## PdRuTe4 (P21/c)
r2SCAN meta-GGA results
plasma frequency ωp: 2.87 eV
vF,rms: 3.23 ×10⁵ m/s
ρλ: 20.7 ×10⁻¹⁶ Ω m²
minimum plasma frequency: 2.48 eV
ħω_p (max): 3.05 eV
product of resistivity and electron mean free path along the most favourable axis: 18.2 ×10⁻¹⁶ Ω m²

## orthorhombic YPtAu (Cmcm, no. 63)
r2SCAN meta-GGA results
plasma frequency ωp: 4.54 eV
vF,rms: 5.81 ×10⁵ m/s
ρλ: 14.8 ×10⁻¹⁶ Ω m²
minimum plasma frequency: 4.28 eV
ħω_p (max): 4.73 eV
product of resistivity and electron mean free path along the most favourable axis: 13.5 ×10⁻¹⁶ Ω m²

## orthorhombic Sr2PtAgAl4 (Amm2, no. 38)
r2SCAN meta-GGA results
plasma frequency ωp: 4.29 eV
vF,rms: 6.10 ×10⁵ m/s
ρλ: 17.4 ×10⁻¹⁶ Ω m²
minimum plasma frequency: 3.62 eV
ħω_p (max): 4.90 eV
product of resistivity and electron mean free path along the most favourable axis: 14.6 ×10⁻¹⁶ Ω m²

## orthorhombic Y3PtSi3 (Imm2, no. 44)
r2SCAN meta-GGA results
plasma frequency ωp: 2.69 eV
vF,rms: 3.05 ×10⁵ m/s
ρλ: 22.2 ×10⁻¹⁶ Ω m²
minimum plasma frequency: 1.78 eV
ħω_p (max): 3.26 eV
product of resistivity and electron mean free path along the most favourable axis: 16.2 ×10⁻¹⁶ Ω m²